WTaC2 (R-3m) by DFT-PBE → conventional cell volume (hexagonal axes, 12 atoms) 130.1 Å³
InAlNSb (P3m1, trigonal) by DFT-PBE → cell volume (4 atoms) 88.84 Å³
Lu4PtAuAg2 (R-3m, rhombohedral) by DFT-PBEsol → cell volume (hexagonal axes) 493.6 Å³, number of formula units Z 3
Ca4Zn2N2BiSb (P4/mmm, tetragonal) by DFT-r2SCAN → cell volume V 204.6 Å³, number of formula units Z 1
CsIn2Sb3 (Pm, monoclinic) by r²SCAN+rVV10 → volume of the conventional unit cell (12 atoms) 472.1 Å³
HfZr5N6O3 (Cm, monoclinic) by MACE-MPA-0+D3(BJ) (machine-learned potential) → unit-cell volume 364.5 Å³, number of atoms in the cell 30
AlB3N4 (R3m, rhombohedral) by rVV10 → conventional cell volume (hexagonal axes) 237.9 Å³, number of formula units Z 3
Ba2NiRuTe6 (P21212) by DFT-r2SCAN → unit cell volume 2529 Å³, number of atoms in the cell 80
PbTi(BO3)2 (R-3, rhombohedral) by HSEsol → unit cell volume (hexagonal axes, 30 atoms) 334.2 Å³
CrB-type VB by DFT-PBEsol → conventional cell volume (8 atoms) 71.33 Å³, volume per atom 8.916 Å³
Na4Cu(P3O9)2·4H2O (P-1) by r²SCAN+U → cell volume 444.4 Å³, number of formula units Z 1, volume per atom 10.84 Å³
Ge9Si (R3m, rhombohedral) by DFT (LDA) → unit cell volume (hexagonal axes) 658.8 Å³, number of formula units Z 3
KLiTlAs (R3m, rhombohedral) by DFT-HSE06 → unit cell volume (hexagonal axes) 344.5 Å³, number of atoms in the cell 12, volume per atom 28.71 Å³
Nb8C3N3 (C222, orthorhombic) by PET-OMAD-S (machine-learned potential) → cell volume (Z = 2) 336.3 Å³, volume per atom 12.01 Å³
Ag7Al (Fm-3m, cubic) by SG4 → unit cell volume (Z = 4) 526.3 Å³
NiAs-type CoS (P63/mmc, hexagonal) by DFT-r2SCAN → unit-cell volume 49.29 Å³, number of atoms in the cell 4
ZrGe (Fm-3m, cubic) by PET-OMat-S (machine-learned potential) → volume of the unit cell 164.9 Å³, number of formula units Z 4, volume per atom 20.61 Å³
Fe8Pd9Pt9 (P4/m) by DFT-r2SCAN → volume of the conventional unit cell (Z = 1) 373.4 Å³
bcc Fe by DFT-r2SCAN → unit-cell volume 23.45 Å³, number of atoms in the cell 2
In2S (Cmcm) by PET-MAD-S 1.6 (machine-learned potential) → unit cell volume 297.7 Å³, number of atoms in the cell 12
BeZnSe2 (I-42d) by DFT-PBE → cell volume (Z = 4) 324.1 Å³, volume per atom 20.26 Å³
TiVMo2 (Fm-3m, cubic) by DFT-r2SCAN → unit cell volume (Z = 4) 239.0 Å³, volume per atom 14.94 Å³
Cs4Co2O5 (C2/c, monoclinic) by PBE+U → volume of the conventional unit cell 1015 Å³, number of formula units Z 4
Sc4Al3N7 (R3m, rhombohedral) by DFT-r2SCAN → cell volume V (hexagonal axes) 421.7 Å³, number of formula units Z 3
Ga5AlN6 (Cm, monoclinic) by PET-OMAD-S (machine-learned potential) → volume of the conventional unit cell (24 atoms) 269.5 Å³
V2TaNbO8 (C222) by DFT-PBE → cell volume V (24 atoms) 298.5 Å³
Sn2CdS2Se (P3m1, trigonal) by DFT-HSE06 → unit cell volume 146.1 Å³, number of formula units Z 1, volume per atom 24.35 Å³
LiAsF6·H2O (Imma, orthorhombic) by DFT-r2SCAN → cell volume V 476.1 Å³, number of atoms in the cell 44, volume per atom 10.82 Å³
NiAs-type TiAs by DFT-PBEsol → unit cell volume (4 atoms) 68.55 Å³, volume per atom 17.14 Å³
Ni2AuAl (F-43m, cubic) by MACE-MPA-0 (machine-learned potential) → volume of the unit cell 211.6 Å³, number of atoms in the cell 16, volume per atom 13.23 Å³
LiRuGa2 (Fm-3m, cubic) by PET-OMat-S (machine-learned potential) → unit-cell volume 223.5 Å³, number of atoms in the cell 16
In2AsSb (C222, orthorhombic) by DFT-PBE → unit cell volume 206.2 Å³, number of formula units Z 2, volume per atom 25.78 Å³